DFT results

Within r²SCAN, fluorite-type cobalt disilicide (Fm-3m, cubic) is found to have a temperature coefficient of resistance (TCR) at 300 K of 0.42 % per K, a ρ(77 K) of 0.74 μΩ cm, a 300 K resistivity of a 8 nm line along the most conductive of the three axes of 19 μΩ cm, a current-weighted electron mean free path at 300 K of 11 nm, a Drude lifetime τD at T = 300 K of 13 fs and an electronic thermal conductivity LσT at 300 K (Wiedemann–Franz) of 81 W/(m·K).
An O vacancy in Zr3O3N2 (Cmcm, orthorhombic) (site 8f at 0 0.04 0.12) was studied in r²SCAN with HSE06 band edges (remark: further charges may be stable), where its (2+/+) defect level above the top of the valence band equals 2.25 eV, its (2+/+) defect level below the bottom of the conduction band equals 1.83 eV, its (+/0) defect level above the top of the valence band equals 2.91 eV and its (+/0) defect level below the bottom of the conduction band equals 1.17 eV.